Calculated properties

Task: estimate the DFT (r2SCAN) result for NbCoB₃ (space group Cmcm, orthorhombic).
Answer: elastic tensor component C44 195 GPa, elastic tensor component C55 218 GPa and elastic tensor component C66 206 GPa

Task: estimate the DFT (r2SCAN) result for the (101) NdCoGe₃ surface (space group I4mm, tetragonal) (terminated by Nd over Ge and, on the other side, terminated by Ge over Ge and Co).
Answer: γ_avg 1.19 J/m² and average of the principal surface stresses (mean of both faces, tension positive) 1.7 N/m

Task: estimate the SCAN result for ZrTl₂Ga (space group I4/mmm, tetragonal) (remark: doubtful: it includes the strain energy of another functional's geometry).
Answer: ΔH_f -0.11 eV/atom

Q: What does DFT (r2SCAN) give for Rh₄Zn₃Si (space group I4/mmm, tetragonal)?
A: The bare intraband plasma frequency ħω_p is 5.93 eV, the lowest principal unscreened plasma frequency is 5.86 eV, the lowest plasmon energy is 19.34 eV, the α_s (opaque sample) is 43 %, the fraction of daylight transmitted by a 10-nm-thick film is 26 % and the width of the hyperbolic region is 0.00 eV.

Task: estimate the DFT (r2SCAN) result for the (111) surface of half-Heusler MgCuBi (space group F-43m) (ending in Bi over Cu and, on the other side, ending in Mg over Cu).
Answer: γ_avg 0.89 J/m² and average of the principal surface stresses (mean of both faces, tension positive) 1.5 N/m

Task: estimate the r2SCAN+U+rVV10 shifted to the HSE06 gap result for KFe₂Cl₆ (space group P1̄, triclinic).
Answer: theoretical absorption edge offset above E_g 0.12 eV, E_onset (direct absorption, α = 10/μm) 3.10 eV, absorption coefficient at 589 nm from direct transitions 0.81 per μm and photovoltaic efficiency limit of a 0.5 μm film from direct optical transitions 20.8 %

Q: What does r2SCAN+rVV10 and r2SCAN give for Cs2CuNbSe4 (space group Fddd)?
A: The strongest infrared line wavenumber is 321 1/cm, the intensity of the strongest IR band is 304 km/mol, the total infrared intensity is 638 km/mol and the ω_LO,max is 337 1/cm.

Q: What does r2SCAN+rVV10 give for single-layer WSSe (S side down)/Ru(101̄0)?
A: The unrelaxed work of adhesion is 1.484 J/m², the vertical distance between the monolayer and the surface is 2.153 Å, the contact work function is 4.844 eV and the vacuum-level shift ΔE_vac upon sheet adsorption is -0.860 eV.

Task: estimate the r2SCAN+U result for YNiCoO₄ (space group I4̄m2, tetragonal).
Answer: site magnetic moment (max.) 2.80 μB and saturation magnetization 0.00 T

Q: What does r2SCAN+U give for NaSr₃CoO₆ (space group R3̄c, rhombohedral)?
A: The n(Co 3d) per atom summed over filled states is 6.7, the centroid of the occupied Co 3d PDOS (E_VBM = 0) is -4.56 eV, the n(O 2p) per atom summed over filled states is 5.1 and the centroid of the occupied O 2p PDOS (E_VBM = 0) is -1.61 eV.

Task: estimate the DFT (r2SCAN) result for PaAs (space group Fm3̄m, cubic).
Answer: bulk modulus K 123 GPa

Task: estimate the DFT (r2SCAN) result for Mg₃Rh₂ (space group P4/mbm, tetragonal).
Answer: perceptual lightness L* 77, color coordinate a* 3, b* value 5 and chroma C* 6